Ti2Nb3B6 (space group Cmmm) was studied in r²SCAN, where its second-order elastic constant C44 equals 225 GPa, its second-order elastic constant C55 equals 261 GPa and its second-order elastic constant C66 equals 213 GPa. BaMg3Ge2 (space group C2/m) was studied in r²SCAN, where its second-order elastic constant C46 equals -7.1 GPa. Mg2PtIn (space group P6_3/mmc) was studied in r²SCAN, where its second-order elastic constant C11 equals 157 GPa, its second-order elastic constant C12 equals 101 GPa, its second-order elastic constant C13 equals 41.0 GPa, its second-order elastic constant C33 equals 139 GPa and its second-order elastic constant C44 equals 31.5 GPa. Within r2SCAN+rVV10, Na2Cu(C5O5)2·6H2O (space group P-1) is found to have a second-order elastic constant C45 of 2.4 GPa, a second-order elastic constant C46 of 2.2 GPa and a second-order elastic constant C56 of 0.6 GPa. NiRu3As4 (space group Pm) was studied in r²SCAN, where its second-order elastic constant C46 equals -4.1 GPa. K2(OH)Br (space group P2_1/m) was studied in r²SCAN, where its second-order elastic constant C46 equals -3.5 GPa. Within r²SCAN, Nd2W3O12 (space group C2/c) is found to have a second-order elastic constant C46 of -4.2 GPa. Within r²SCAN, UNi2Si2 (space group I4/mmm) is found to have a second-order elastic constant C11 of 242 GPa, a second-order elastic constant C12 of 80.3 GPa, a second-order elastic constant C13 of 106 GPa, a second-order elastic constant C33 of 258 GPa, a second-order elastic constant C44 of 80.4 GPa and a second-order elastic constant C66 of 71.1 GPa. Within r²SCAN, ErPdAs (space group Pnma) is found to have a second-order elastic constant C44 of 58.2 GPa, a second-order elastic constant C55 of 52.2 GPa and a second-order elastic constant C66 of 70.4 GPa. Within r²SCAN, SnTa2O6 (space group C2/c) is found to have a second-order elastic constant C46 of 11.8 GPa. Hf2Nb3P2 (space group C2/m) was studied in r²SCAN, where its second-order elastic constant C46 equals 14.2 GPa. Sc5In6 (space group Immm) was studied in r²SCAN, where its second-order elastic constant C44 equals 50.1 GPa, its second-order elastic constant C55 equals 7.6 GPa and its second-order elastic constant C66 equals 51.6 GPa. AuPSe (space group Pca21) was studied in r2SCAN+rVV10, where its second-order elastic constant C11 equals 35.2 GPa, its second-order elastic constant C12 equals 23.8 GPa, its second-order elastic constant C13 equals 32.1 GPa, its second-order elastic constant C22 equals 183 GPa, its second-order elastic constant C23 equals 26.6 GPa and its second-order elastic constant C33 equals 157 GPa. Within r2SCAN+rVV10, C24H18CuN2O8 (space group P-1) is found to have a second-order elastic constant C44 of 5.9 GPa, a second-order elastic constant C55 of 4.6 GPa, a second-order elastic constant C66 of 4.1 GPa, a second-order elastic constant C14 of 0.5 GPa, a second-order elastic constant C15 of 0.1 GPa and a second-order elastic constant C16 of -0.4 GPa. Within r²SCAN, Zr6RuAs2 (space group P-62m) is found to have a second-order elastic constant C11 of 213 GPa, a second-order elastic constant C12 of 91.6 GPa, a second-order elastic constant C13 of 92.5 GPa, a second-order elastic constant C33 of 195 GPa and a second-order elastic constant C44 of 78.2 GPa. C20H36I2N4NiO2 (space group P-1) was studied in r2SCAN+rVV10, where its second-order elastic constant C11 equals 22.7 GPa, its second-order elastic constant C12 equals 5.7 GPa, its second-order elastic constant C13 equals 7.9 GPa, its second-order elastic constant C22 equals 25.4 GPa, its second-order elastic constant C23 equals 7.0 GPa and its second-order elastic constant C33 equals 19.9 GPa. Y2RhBi (space group P2_1/m) was studied in r2SCAN+rVV10, where its second-order elastic constant C11 equals 132 GPa, its second-order elastic constant C12 equals 59.8 GPa, its second-order elastic constant C13 equals 39.3 GPa, its second-order elastic constant C22 equals 129 GPa, its second-order elastic constant C23 equals 82.2 GPa and its second-order elastic constant C33 equals 97.7 GPa. HfZrAu2Ga2 (space group P-6m2) was studied in r²SCAN, where its second-order elastic constant C11 equals 249 GPa, its second-order elastic constant C12 equals 130 GPa, its second-order elastic constant C13 equals 89.8 GPa, its second-order elastic constant C33 equals 185 GPa and its second-order elastic constant C44 equals 80.1 GPa. ZrSiP2 (space group Pm) was studied in r²SCAN, where its second-order elastic constant C44 equals 81.9 GPa, its second-order elastic constant C55 equals 90.1 GPa, its second-order elastic constant C66 equals 112 GPa, its second-order elastic constant C15 equals -11.9 GPa, its second-order elastic constant C25 equals -7.6 GPa and its second-order elastic constant C35 equals -17.0 GPa. Within r²SCAN, Ca5Ga6O14 (space group Cmc21) is found to have a second-order elastic constant C11 of 180 GPa, a second-order elastic constant C12 of 71.9 GPa, a second-order elastic constant C13 of 69.5 GPa, a second-order elastic constant C22 of 187 GPa, a second-order elastic constant C23 of 62.4 GPa and a second-order elastic constant C33 of 181 GPa. Within r2SCAN+U, BiFeO3 (space group Pm) (remark: elastically unstable) is found to have a second-order elastic constant C44 of 2.1 GPa, a second-order elastic constant C55 of 48.5 GPa, a second-order elastic constant C66 of 85.5 GPa, a second-order elastic constant C15 of 29.5 GPa, a second-order elastic constant C25 of 9.2 GPa and a second-order elastic constant C35 of 25.8 GPa. Rb2TeBr2Cl4 (space group I4/m) was studied in r2SCAN+rVV10, where its second-order elastic constant C11 equals 28.6 GPa, its second-order elastic constant C12 equals 6.8 GPa, its second-order elastic constant C13 equals 12.7 GPa, its second-order elastic constant C33 equals 23.5 GPa, its second-order elastic constant C44 equals 6.8 GPa and its second-order elastic constant C66 equals 4.9 GPa. Within r²SCAN, CsZn4P3 (space group P4/mmm) is found to have a second-order elastic constant C11 of 113 GPa, a second-order elastic constant C12 of 16.7 GPa, a second-order elastic constant C13 of 20.8 GPa, a second-order elastic constant C33 of 62.3 GPa, a second-order elastic constant C44 of 22.6 GPa and a second-order elastic constant C66 of 25.3 GPa. ZnMn3O10 (space group P1) was studied in r2SCAN+U+rVV10, where its second-order elastic constant C11 equals 215 GPa, its second-order elastic constant C12 equals 50.4 GPa, its second-order elastic constant C22 equals 217 GPa, its second-order elastic constant C23 equals 6.3 GPa and its second-order elastic constant C33 equals 24.2 GPa.